Within DFT-r2SCAN, Ga2AsTe (P63/mmc) is found to have a softest optical mode frequency at q = 0 (negative if unstable) of 37.71 cm^-1.

Within DFT-r2SCAN, Cu3Au-type Pt3Sn is found to have a shear modulus G of 64 GPa and a Young's modulus (Y) of 176 GPa.

AlPO4-31 (R-3) was studied in DFT-r2SCAN, where its mh* (ab plane) equals 27 m_e and its hole mass parallel to the c-axis equals 10 m_e.

Within DFT-HSE06, open-framework elemental silicon (Si24) (+1.6% axial strain along [010] at fixed cross-section) is found to have a softest optical mode frequency at q = 0 (negative if unstable) of 63.30 cm^-1.

Cs2ReClF5 (I4mm) was studied in DFT-r2SCAN, where its dNN(Re–F) equals 1.95 Å, its dNN(Re–Cl) equals 2.36 Å and its dNN(Cs–F) equals 3.27 Å.

Within DFT-r2SCAN, the strontium copper oxide Sr2CuO4 (I4/mmm) is found to have a (1/ρ)(dρ/dT) at 300 K of 0.49 % per K, an electrical resistivity at 77 K of 1.1 micro-ohm cm, an electrical resistivity ρ at 300 K of a 8 nm wire oriented along the most favourable of the three axes of 25 micro-ohm cm, a current-weighted carrier mean free path ℓ (300 K) of 8.4 nm, a transport relaxation time τtr (Drude model, 300 K) of 13 fs and a κel at 300 K from the Wiedemann–Franz relation of 23 W m-1 K-1.

TlCu2OsCl8 (P-1) was studied in r2SCAN+U+rVV10, where its magnetization M equals 0.00 μB/atom.

Within DFT-r2SCAN, a (100)-oriented surface of Zn3Sb2 (trizinc diantimonide) (P-1) (8.4 Å slab) is found to have a computed bandgap of 0.70 eV.

Within DFT-r2SCAN, BaGeO3 (barium metagermanate) (P-1) is found to have a ρ_calc of 4.96 g cm⁻³, a ΔE vs. competing phases of 12 meV per atom and a cohesive energy per atom of 5.38 eV/atom. When BaGeO3 (hexagonal) is measured, the density is 4.73 g/cm³.

Within DFT-r2SCAN, the La-In-Sn compound La3InSn3 (C2/m) is found to have a Fermi-level DOS including spin-orbit effects of 0.71 per eV per atom.

Within DFT-r2SCAN, a (001)-oriented surface of hafnium molybdenum silicide HfMoSi (Pnma) (outermost layer Hf, subsurface Si) is found to have a direction-averaged surface stress (tensile positive) of 2.5 N/m.

Within DFT-HSE06, Ti3CrCN (Amm2) (++− spin pattern) is found to have a magnetization M of 0.04 μB/atom.